{"compound": "C5H9ErN2O8", "space_group": "C2221", "method": "r2SCAN and r2SCAN+rVV10", "frequency of the highest polar LO mode [1/cm]": 3478}
{"compound": "Y2Co2Cu", "space_group": "C2/c", "method": "r2SCAN meta-GGA", "Y 4d projected DOS at the Fermi level (states/eV per Y atom)": 0.53, "Co 3d projected DOS at the Fermi level (states/eV per Co atom)": 0.42, "Cu 3d projected DOS at the Fermi level (states/eV per Cu atom)": 0.084}
{"compound": "beta-niobium oxynitride", "system": "hole carriers", "method": "r2SCAN + spin-orbit coupling", "maximum power factor per unit relaxation time (PF/τ) at room temperature [×10¹⁰ W/(m K² s)]": 13, "maximum power factor per unit relaxation time (PF/τ) at 600 K [×10¹⁰ W/(m K² s)]": 41, "maximum power factor per unit relaxation time (PF/τ) at 900 K [×10¹⁰ W/(m K² s)]": 58}
{"compound": "HfPt2Ru", "space_group": "P4/mmm", "system": "recoil-free γ-ray resonance absorption by ruthenium-99", "method": "r2SCAN meta-GGA", "δ_IS (Ru, rel. to Ru metal) [mm/s]": -0.31, "quadrupolar coupling constant at the Ru nucleus [mm/s]": -0.22, "V_zz(Ru) [×10²¹ V/m²]": -2.86, "EFG asymmetry parameter η at the Ru site": 0.00}
{"compound": "Mn4NbSbSnTi", "space_group": "P4/mmm", "method": "r2SCAN meta-GGA", "mass density [g cm⁻³]": 7.63, "energy relative to competing phases [meV per atom]": 53, "cohesive energy E_c [eV/atom]": 3.90, "DOS at the Fermi level [per eV per atom]": 0.37}
{"compound": "Pb(001) deposited on LiF(001) (rock salt structure)", "method": "r2SCAN+rVV10", "remark": "this method failed a lab check: a work of adhesion's change between two substrates", "interface separation energy [J/m²]": 0.23, "work of adhesion (limited to the metal's work of cohesion) [J/m²]": 0.23, "equilibrium wetting angle θ_eq [deg]": 121}
{"compound": "InNb6Si", "space_group": "Pm-3", "method": "r2SCAN meta-GGA", "real permittivity ε′ at 633 nm": 2.1, "Im(ε) at 633 nm": 24}
{"compound": "tetragonal tin monoxide", "system": "thallium-on-tin substitution (Tl_Sn), 1 of 16 replaced", "method": "rVV10", "DOS near E_F (about ±0.4 eV) [states/eV per atom]": 0.100}
{"compound": "Ga8La2Pt", "space_group": "P4/mmm", "method": "r2SCAN meta-GGA", "D(E_F) [per eV per atom]": 0.35}
{"compound": "MoNb3Ru", "space_group": "Cmcm", "method": "r2SCAN meta-GGA", "imaginary part of the dielectric constant due to interband transitions at 3 eV": 24, "imaginary part of the dielectric constant due to interband transitions at 5 eV": 17}
{"compound": "CoIr2Pd3", "space_group": "R32", "method": "r2SCAN meta-GGA", "magnetization M [μB per atom]": 0.70}
{"compound": "KNbO5Si", "space_group": "C2/c", "method": "r2SCAN meta-GGA", "energy offset between the first and second valence bands [eV]": 0.00}
{"compound": "HfK2O6Te", "space_group": "Fm-3m", "method": "r2SCAN+D3(BJ)", "low-frequency dielectric constant": 15.3}
{"compound": "Mg5Sb4Sr", "space_group": "P-3m1", "system": "at T = 300 K", "method": "r2SCAN+rVV10", "third-order force as a percentage of the second-order force for classical thermal displacements": 22, "four-phonon share of heat-carrying phonon scattering in per cent": 14, "100 × κ_C/(κ_P + κ_C)": 12}
{"compound": "H6SrTh2", "space_group": "Immm", "method": "r2SCAN meta-GGA", "bulk modulus [GPa]": 74}
{"compound": "AlGeSc", "space_group": "Pnma", "method": "r2SCAN meta-GGA", "mean ε2 over 800–2500 nm (interband only, no Drude term)": 41}